Simulation summary

r²SCAN predicts that Cu₃NaSSe (space group P3m1) has a formation energy per atom of -0.5 eV per atom.
r2SCAN+rVV10 gives S₁₀As₈O₁₂(113) surface (space group Cm) a surface energy σ of 0.1 J/m².
GGA-PBEsol predicts that IrCoNb₂ (space group Pmn2₁) ((010)-plane biaxial strain: -3%) has a density of states within about 0.2 eV of the Fermi energy of 0.726 states/eV per atom, an E_strained − E_unstrained of 9.434 meV atom⁻¹ and a mean in-plane stress (negative in compression) of -1.740 GPa.
r2SCAN + spin-orbit coupling gives holes in anorpiment (As2S3) (space group P-1) a Seebeck coefficient S at T = 600 K and doping concentration 1e+18 cm⁻³ of 631 μV/K, a Seebeck coefficient S at T = 600 K and doping concentration 1e+19 cm⁻³ of 433 μV/K, a Seebeck coefficient S at T = 600 K and doping concentration 1e+20 cm⁻³ of 239 μV/K and a Seebeck coefficient S at T = 600 K and doping concentration 1e+21 cm⁻³ of 78 μV/K.
GW (G₀W₀@HSE06) gives Pb₂SBr₂ (space group R-3m) a calculated band gap of 2.5 eV.
r²SCAN predicts that La5RuGa2 (space group Pbam) has a resistivity × MFP, worst axis of 30.8 ×10⁻¹⁶ Ω m².
r²SCAN predicts that HgSc2Se2Te2 (space group C2) (+1.5% biaxial strain in the (001) plane) has an atomic volume of 34 Å^3/atom.
r²SCAN gives NaBiSe₂O₈ (space group C2/m) an effective electron mass in the b direction of 0.38 m₀, an electron effective mass at 12° from the normal to the ab plane of 1.1 m₀ and a me* (12° from [100]) of 1.4 m₀.
r²SCAN gives Sc₄Au₃SrO₁₂ (space group Im-3) a real dielectric function ε1(633 nm) of 5.4 and an imaginary part of the relative permittivity at 633 nm of 0.49.
r²SCAN predicts that InCu₄P₁₀ (space group R3m) has an elastic constant C11 of 122 GPa, an elastic constant C12 of 34.7 GPa, an elastic constant C13 of 31.9 GPa, an elastic constant C33 of 177 GPa, an elastic constant C44 of 36.1 GPa and an elastic constant C14 of 13.1 GPa.
r2SCAN+rVV10 predicts that SnAgBaTe₃ (space group P2₁/m) has a partial DOS of Ag 4d states at EF per eV and Ag atom of 0.076, a partial DOS of Ba 5d states at EF per eV and Ba atom of 0.20, a partial DOS of Sn 5s states at EF per eV and Sn atom of 0.50, a partial DOS of Sn 5p states at EF per eV and Sn atom of 0.029, a partial DOS of Te 5s states at EF per eV and Te atom of 0.007 and a partial DOS of Te 5p states at EF per eV and Te atom of 0.51.
LDA predicts that CI₃F (space group Pnma) (P = 6 GPa) has a hole effective mass (harmonic mean over directions) of 0.797 m₀.